r²SCAN predicts that the (02-21) surface plane of MgO6PtTe [P321] (remark: may be polar) has a surface energy of 1.55 J/m².
r²SCAN gives the (021) surface plane of beryllium sulfide [Cc] a surface energy of 0.78 J/m².